We ran SevenNet-l3i5 (machine-learned potential) on InNi₄Au in P6̄m2 and found that its elastic constant C11 is 176.4 GPa, its elastic constant C12 is 182.7 GPa, its elastic constant C13 is 70.78 GPa, its elastic constant C33 is 286.9 GPa and its elastic constant C44 is 13.74 GPa.